First-principles data

Sc$_{2}$O$_{2}$(SeO$_{3}$) (P2$_{1}$/c), at 600 K / r2SCAN / ω at 50% κ$_{ph}$ accumulation (100 nm grains) 65 cm⁻¹ / ω at 90% κ$_{ph}$ accumulation (100 nm grains) 370 cm⁻¹
LuTiO3 (Pnma), at 600 K / r2SCAN+U / ω at 50% κ$_{ph}$ accumulation (100 nm grains) 73 cm⁻¹ / ω at 90% κ$_{ph}$ accumulation (100 nm grains) 381 cm⁻¹
sodium manganese oxide (Na$_{6}$MnO$_{4}$) (P6$_{3}$mc), at 300 K / r2SCAN+U / ω at 50% κ$_{ph}$ accumulation (100 nm grains) 55 cm⁻¹ / ω at 90% κ$_{ph}$ accumulation (100 nm grains) 211 cm⁻¹
half-Heusler lithium zinc arsenide, at 300 K / r2SCAN / ω at 50% κ$_{ph}$ accumulation (100 nm grains) 80 cm⁻¹ / ω at 90% κ$_{ph}$ accumulation (100 nm grains) 127 cm⁻¹
sodium strontium aluminum phosphide (NaSr$_{2}$AlP$_{3}$) (C2/m), at 600 K / r2SCAN / ω at 50% κ$_{ph}$ accumulation (100 nm grains) 42 cm⁻¹ / ω at 90% κ$_{ph}$ accumulation (100 nm grains) 218 cm⁻¹
Cr2MoO6 (P42/mnm), at 300 K / r2SCAN+U / ω at 50% κ$_{ph}$ accumulation (100 nm grains) 135 cm⁻¹ / ω at 90% κ$_{ph}$ accumulation (100 nm grains) 305 cm⁻¹
gold fluoride (AuF$_{4}$) (Fdd2), at 300 K / r2SCAN / ω at 50% κ$_{ph}$ accumulation (100 nm grains) 33 cm⁻¹ / ω at 90% κ$_{ph}$ accumulation (100 nm grains) 121 cm⁻¹
inverse spinel copper(II) ferrite (Imma), at 300 K / r2SCAN+U / ω at 50% κ$_{ph}$ accumulation (100 nm grains) 96 cm⁻¹ / ω at 90% κ$_{ph}$ accumulation (100 nm grains) 259 cm⁻¹